Computed values

r2SCAN+rVV10 run on TlV₃O₆(SeO₃)₂ (P6₃), 300 K finished: lattice thermal conductivity (a) = 1.4 W/(m K), lattice thermal conductivity (b) = 1.4 W/(m K), lattice thermal conductivity (c) = 0.56 W/(m K)
r2SCAN run on Sr₂Ag(BO₃)₂ (C2/m), 300 K finished: lattice thermal conductivity = 2.6 W/(m K), isotopically pure lattice thermal conductivity = 2.6 W/(m K), lattice thermal conductivity in 100 nm grains = 2.1 W/(m K), lattice thermal diffusivity = 1.1 mm²/s, isochoric heat capacity = 2.31 MJ/(m³ K), heat capacity weighted anharmonic linewidth percent of frequency = 3.5
r2SCAN+U run on Na₂FeF₅ (C2/c), 300 K finished: lattice thermal conductivity (a) = 1.4 W/(m K), lattice thermal conductivity (b) = 1.3 W/(m K), lattice thermal conductivity (c) = 1.9 W/(m K)
r2SCAN run on Y3AgGeS7 (P63), at 300 K finished: lattice thermal conductivity = 1.4 W/(m K), isotopically pure lattice thermal conductivity = 1.4 W/(m K), lattice thermal conductivity in 100 nm grains = 1.2 W/(m K), lattice thermal diffusivity = 0.78 mm²/s, isochoric heat capacity = 1.81 MJ/(m³ K), heat capacity weighted anharmonic linewidth percent of frequency = 2.6